{"compound": "lead palladium oxide (PbPdO₂)", "space_group": "Imma, #74", "method": "r2SCAN+rVV10", "E_hull (compound itself excluded from the hull) [meV atom⁻¹]": -21, "total density of states (TDOS) at EF [per eV per atom]": 0.02}
{"compound": "C1 F20 In5 N2 O4 Ta5", "space_group": "Cm, #8", "method": "HSE", "remark": "with spin-orbit coupling", "E_hull (compound itself excluded from the hull) [meV atom⁻¹]": 31}
{"compound": "CaTi2SnO6", "space_group": "Amm2", "method": "r²SCAN", "remark": "with spin-orbit coupling", "E_hull (compound itself excluded from the hull) [meV atom⁻¹]": 41}
{"compound": "Cs1 Hf6 Sc16 Te36", "space_group": "P2/m, #10", "method": "r2SCAN+rVV10", "E_hull (compound itself excluded from the hull) [meV atom⁻¹]": 25, "total density of states (TDOS) at EF [per eV per atom]": 0.17}